Simulation summary

SSiTi (P4/nmm) / r²SCAN / average imaginary part of the interband relative permittivity (800–2500 nm) 11
Mo2TaW (P4/mmm) / r²SCAN / average imaginary part of the interband relative permittivity (800–2500 nm) 27
Hf4SnC3 (P63/mmc) / r²SCAN / average imaginary part of the interband relative permittivity (800–2500 nm) 24
B2Hf2Ti (Immm) / r²SCAN / average imaginary part of the interband relative permittivity (800–2500 nm) 37
CuAg8In2 (C2/m) / r²SCAN / average imaginary part of the interband relative permittivity (800–2500 nm) 31
LaRu2Sb2 (I4/mmm) / r²SCAN / average imaginary part of the interband relative permittivity (800–2500 nm) 19
MoP2V (P-3m1) / r²SCAN / average imaginary part of the interband relative permittivity (800–2500 nm) 35
Al4LaPd2Ru (R-3m) / r²SCAN / average imaginary part of the interband relative permittivity (800–2500 nm) 25
MgRhPd6 (P4/mmm) / r²SCAN / average imaginary part of the interband relative permittivity (800–2500 nm) 56
BiSb2Se4 (Cmcm) / r2SCAN+rVV10 / average imaginary part of the interband relative permittivity (800–2500 nm) 28
Ag2CuSb (P4/mmm) / r²SCAN / average imaginary part of the interband relative permittivity (800–2500 nm) 10
LaPdPtSi (P4/nmm) / r²SCAN / average imaginary part of the interband relative permittivity (800–2500 nm) 18
Sc5HfP6 (C2/m) / r²SCAN / average imaginary part of the interband relative permittivity (800–2500 nm) 6.3
Zr3Ti2Sn3 (P63/mcm) / r²SCAN / average imaginary part of the interband relative permittivity (800–2500 nm) 27
Ag5Ba4Rh2 (P2/m) / r²SCAN / average imaginary part of the interband relative permittivity (800–2500 nm) 20
tetragonal Si3V5 / r²SCAN / average imaginary part of the interband relative permittivity (800–2500 nm) 46
EuGeRu (P4/nmm) / r²SCAN / average imaginary part of the interband relative permittivity (800–2500 nm) 22
AlRh2Si (Cmcm) / r²SCAN / average imaginary part of the interband relative permittivity (800–2500 nm) 21
Ru5Sc4V (P4/mmm) / r²SCAN / average imaginary part of the interband relative permittivity (800–2500 nm) 28
Ca2Os3B5 (C2) / r²SCAN / average imaginary part of the interband relative permittivity (800–2500 nm) 15
Ge2MnZr2 (P4/mbm) / r²SCAN / average imaginary part of the interband relative permittivity (800–2500 nm) 29
CuPdPtSe4 (Imma) / r²SCAN / average imaginary part of the interband relative permittivity (800–2500 nm) 17
Ge2LaPt (Cmcm) / r²SCAN / average imaginary part of the interband relative permittivity (800–2500 nm) 28
AlGa4La2Zn3 (P-4m2) / r²SCAN / average imaginary part of the interband relative permittivity (800–2500 nm) 36
B2Ta (I41/amd) / r²SCAN / average imaginary part of the interband relative permittivity (800–2500 nm) 43
Al2Hf2Zn (C2/m) / r²SCAN / average imaginary part of the interband relative permittivity (800–2500 nm) 31
Nb5Ni4P4 (I4/m) / r²SCAN / average imaginary part of the interband relative permittivity (800–2500 nm) 42
Ge5Ir3Sr2 (Ibam) / r²SCAN / average imaginary part of the interband relative permittivity (800–2500 nm) 30
Al2Hf6Ir (P-62m) / r²SCAN / average imaginary part of the interband relative permittivity (800–2500 nm) 28
AsPPd2Sr (I4mm) / r²SCAN / average imaginary part of the interband relative permittivity (800–2500 nm) 15
HfP5Sc4 (Immm) / r²SCAN / average imaginary part of the interband relative permittivity (800–2500 nm) 8.2
Au6HfNb (C2/m) / r²SCAN / average imaginary part of the interband relative permittivity (800–2500 nm) 34